DFT results

Calculations on amorphous Ge50Sb10Sn10Te30 with r2SCAN+rVV10 (remark: a learned potential made the glass) yield a harmonic heat capacity (100 K) of 0.189 J/(g K), a harmonic heat capacity (150 K) of 0.219 J/(g K), a harmonic heat capacity (200 K) of 0.232 J/(g K), a harmonic heat capacity (250 K) of 0.239 J/(g K), a harmonic heat capacity (300 K) of 0.243 J/(g K) and a harmonic heat capacity (400 K) of 0.247 J/(g K).

Calculations on Ge$_{9}$Sb$_{30}$Se$_{61}$ glass (at.%) with r2SCAN+rVV10 (remark: a learned potential made the glass) yield a harmonic heat capacity (100 K) of 0.203 J/(g K), a harmonic heat capacity (150 K) of 0.235 J/(g K), a harmonic heat capacity (200 K) of 0.250 J/(g K), a harmonic heat capacity (250 K) of 0.258 J/(g K), a harmonic heat capacity (300 K) of 0.262 J/(g K) and a harmonic heat capacity (400 K) of 0.267 J/(g K).

With r2SCAN+rVV10, we obtain for amorphous Si91Sr9 oxide (remark: a learned potential made the glass) a harmonic heat capacity (500 K) of 0.896 J/(g K) and a harmonic heat capacity (600 K) of 0.954 J/(g K).

With r2SCAN+rVV10, we obtain for Si$_{0.94}$Mg$_{0.06}$O$_{0.38}$N$_{1.04}$ glass (remark: a learned potential made the glass) a harmonic heat capacity (500 K) of 0.964 J/(g K) and a harmonic heat capacity (600 K) of 1.03 J/(g K).

Calculations on amorphous Ti39Al30W25Ta6 with r2SCAN (remark: a learned potential made the glass; some cells are partly ordered) yield a harmonic heat capacity (500 K) of 0.288 J/(g K) and a harmonic heat capacity (600 K) of 0.291 J/(g K).

Calculations on Ti$_{50}$Cu$_{50}$ glass with r2SCAN (remark: a learned potential made the glass) yield a harmonic heat capacity (500 K) of 0.437 J/(g K) and a harmonic heat capacity (600 K) of 0.440 J/(g K).

With r2SCAN+rVV10, we obtain for ZrO$_{2}$–HfO$_{2}$–La$_{2}$O$_{3}$ glass (56.5 mol% ZrO$_{2}$, 30.5 mol% HfO$_{2}$, 13 mol% La$_{2}$O$_{3}$) (remark: a learned potential made the glass) a harmonic heat capacity (100 K) of 0.153 J/(g K), a harmonic heat capacity (150 K) of 0.230 J/(g K), a harmonic heat capacity (200 K) of 0.288 J/(g K), a harmonic heat capacity (250 K) of 0.330 J/(g K), a harmonic heat capacity (300 K) of 0.359 J/(g K) and a harmonic heat capacity (400 K) of 0.397 J/(g K).

With r2SCAN+rVV10, we obtain for TiO$_{2}$–HfO$_{2}$–GeO$_{2}$ glass (58 mol% TiO$_{2}$, 37 mol% HfO$_{2}$, 5 mol% GeO$_{2}$) (remark: a learned potential made the glass) a harmonic heat capacity (500 K) of 0.509 J/(g K) and a harmonic heat capacity (600 K) of 0.528 J/(g K).

Calculations on Co$_{68}$Nb$_{18}$Sc$_{14}$ glass (at.%) with r2SCAN (remark: a learned potential made the glass) yield a harmonic heat capacity (100 K) of 0.236 J/(g K), a harmonic heat capacity (150 K) of 0.306 J/(g K), a harmonic heat capacity (200 K) of 0.341 J/(g K), a harmonic heat capacity (250 K) of 0.359 J/(g K), a harmonic heat capacity (300 K) of 0.369 J/(g K) and a harmonic heat capacity (400 K) of 0.380 J/(g K).

With r2SCAN+rVV10, we obtain for Si$_{0.95}$Ba$_{0.05}$O$_{1.44}$N$_{0.34}$ glass (remark: a learned potential made the glass) a harmonic heat capacity (100 K) of 0.229 J/(g K), a harmonic heat capacity (150 K) of 0.366 J/(g K), a harmonic heat capacity (200 K) of 0.483 J/(g K), a harmonic heat capacity (250 K) of 0.583 J/(g K), a harmonic heat capacity (300 K) of 0.667 J/(g K) and a harmonic heat capacity (400 K) of 0.796 J/(g K).

With r2SCAN+rVV10, we obtain for SiO$_{2}$–Al$_{2}$O$_{3}$ glass (71 mol% SiO$_{2}$, 29 mol% Al$_{2}$O$_{3}$) (remark: a learned potential made the glass) a harmonic heat capacity (500 K) of 0.989 J/(g K) and a harmonic heat capacity (600 K) of 1.05 J/(g K).

With r2SCAN+rVV10, we obtain for amorphous Hf83Al17 oxide (remark: a learned potential made the glass) a harmonic heat capacity (100 K) of 0.118 J/(g K), a harmonic heat capacity (150 K) of 0.179 J/(g K), a harmonic heat capacity (200 K) of 0.228 J/(g K), a harmonic heat capacity (250 K) of 0.266 J/(g K), a harmonic heat capacity (300 K) of 0.294 J/(g K) and a harmonic heat capacity (400 K) of 0.330 J/(g K).